HSE run on ordered Ta1.5Nb0.5SnO6 [P1] finished: average volume per atom = 13 Å³ per atom
HISS run on Ir2Nb [C2/m] finished: average volume per atom = 15 Å³ per atom
r²SCAN run on La2Pt5Zn3 [Ibam] finished: average volume per atom = 19 Å³ per atom
HSE run on PdSbSr [P-6m2], +2% [1-100] uniaxial strain finished: average volume per atom = 28 Å³ per atom
r²SCAN+rVV10 run on K3S6Tl2U [P-1] finished: average volume per atom = 27 Å³ per atom
r²SCAN+U run on Fe9O10 [P-1] finished: average volume per atom = 10 Å³ per atom
GGA-PBEsol run on CrMo4 [I4/m] finished: average volume per atom = 15 Å³ per atom
r²SCAN run on OPbY2 [I-42d] finished: average volume per atom = 24 Å³ per atom
r²SCAN+U run on A-site-ordered perovskite Cr4Cu3LaO12 finished: average volume per atom = 10 Å³ per atom
r²SCAN run on Br2FHPb2 [P-4m2] finished: average volume per atom = 22 Å³ per atom
r²SCAN+rVV10 run on Pu4S8Sr [C2/m] finished: average volume per atom = 30 Å³ per atom
MACE-MPA-0 (machine-learned potential) run on Ag12Sn2BiSb [I4/mmm] finished: average volume per atom = 20 Å³ per atom